Simulation summary

[DFT (r2SCAN)] Zn6Ni (Cmcm): σ_abs/V for a small spherical nanoparticle in water at λ = 400–700 nm = 10 μm²/μm³, σ_abs/V for a small spherical nanoparticle in water at λ = 700–1350 nm = 3.4 μm²/μm³
[r2SCAN+U] TcFeO3 (P-1) (remark: the magnetic order is undecided): largest atomic magnetic moment = 3.33 μ_B, magnetisation μ0M = 0.00 T
[DFT (PBEsol)] Al3Cu2NiHfY2 (Amm2): ΔHf = -0.49 eV atom⁻¹
[DFT (PBEsol)] In2ZnNiRh4 (P4/mmm), neutral In-site vacancy (site 1 of 2), 32 atoms per supercell: DOS within ~0.4 eV of EF = 0.890 states/eV per atom, spin polarization near the Fermi level = -24.51 %, total magnetization of the cell = 7.43 μ_B, max. atomic spin moment ms = 0.885 μ_B
[hybrid DFT (HSE06)] InPtMg (F-43m): lowest ω_opt(Γ) (< 0 if imaginary) = 137.3 1/cm
[DFT (r2SCAN)] NbGe2 (Fddd): stiffness matrix element C44 = 85.4 GPa, stiffness matrix element C55 = 109 GPa, stiffness matrix element C66 = 110 GPa
[r2SCAN+rVV10] Al2AgTe4 (P-42m): bulk modulus K = 35 GPa
[PET-OMat-S (machine-learned potential)] RhW (Pmma), -1.2% equibiaxial strain in (010): lowest ω_opt(Γ) (< 0 if imaginary) = 105.1 1/cm
[r2SCAN+D3(BJ)-ATM] C10H8BCl2N2 (P-1), external pressure of 1 GPa (remark: doubtful: the gap is so narrow that the bands may be crossed or inverted): calculated band gap = 0.13 eV
[r2SCAN+U] SnZrNi2O6 (R3): magnitude of the Ni spin magnetic moment with spin-orbit coupling = 1.68 μ_B
[r2SCAN+rVV10] Zn5Cd3Br16 (C2): ρ_calc = 4.46 g/cm³, E_compound − E_competing phases = 38 meV/atom, atomisation energy per atom = 2.49 eV atom⁻¹
[r2SCAN+rVV10] C12H12N4O7 (P2_1): energy above the convex hull = 376 meV/atom, atomisation energy per atom = 4.84 eV atom⁻¹, ρ_calc = 1.67 g/cm³